## Ca2SiGeO6 (Fm-3m)
MACE-MPA-0 (machine-learned potential) results
unit cell volume: 401.8 Å³
number of formula units Z: 4
volume per atom: 10.05 Å³

## Al3PAs2 (I-4m2)
DFT (PBEsol) results
unit cell volume: 264.0 Å³
number of formula units Z: 2